compound; symmetry; theory; result
Y3Pd4In7; C2/m; DFT (r2SCAN); "states at the Fermi level per eV per atom of its element (Y 4d) 0.69; states at the Fermi level per eV per atom of its element (Pd 4d) 0.17; states at the Fermi level per eV per atom of its element (In 5s) 0.044; states at the Fermi level per eV per atom of its element (In 5p) 0.36"
LaYGeS; R3m; r²SCAN+rVV10; "states at the Fermi level per eV per atom of its element (La 5d) 0.21; states at the Fermi level per eV per atom of its element (La 4f) 0.047; states at the Fermi level per eV per atom of its element (Y 4d) 0.19; states at the Fermi level per eV per atom of its element (Ge 4s) 0.001; states at the Fermi level per eV per atom of its element (Ge 4p) 0.35; states at the Fermi level per eV per atom of its element (S 3p) 0.048"
LaNiSi3; I4mm; DFT (r2SCAN); "states at the Fermi level per eV per atom of its element (La 5d) 0.18; states at the Fermi level per eV per atom of its element (La 4f) 0.077; states at the Fermi level per eV per atom of its element (Ni 3d) 0.17; states at the Fermi level per eV per atom of its element (Si 3p) 0.14"
YMgZr; Pmmn; DFT (r2SCAN); "states at the Fermi level per eV per atom of its element (Y 4d) 0.89; states at the Fermi level per eV per atom of its element (Zr 4d) 0.99"
CaMgIn4; Immm; DFT (r2SCAN); "states at the Fermi level per eV per atom of its element (Ca 3d) 0.36; states at the Fermi level per eV per atom of its element (In 5s) 0.058; states at the Fermi level per eV per atom of its element (In 5p) 0.29"
Ho2Cu2In; P4/mbm; DFT (r2SCAN); "states at the Fermi level per eV per atom of its element (Ho 5d) 1.13; states at the Fermi level per eV per atom of its element (Cu 3d) 0.096; states at the Fermi level per eV per atom of its element (In 5s) 0.022; states at the Fermi level per eV per atom of its element (In 5p) 0.53"
Ti3NiIr2Al3; P-62m; DFT (r2SCAN); "states at the Fermi level per eV per atom of its element (Ti 3d) 0.27; states at the Fermi level per eV per atom of its element (Ni 3d) 0.22; states at the Fermi level per eV per atom of its element (Ir 5d) 0.067; states at the Fermi level per eV per atom of its element (Al 3p) 0.11"
Sr2PtAs2; C2/m; r²SCAN+rVV10; "states at the Fermi level per eV per atom of its element (Sr 4d) 0.19; states at the Fermi level per eV per atom of its element (Pt 5d) 0.41; states at the Fermi level per eV per atom of its element (As 4s) 0.011; states at the Fermi level per eV per atom of its element (As 4p) 0.39"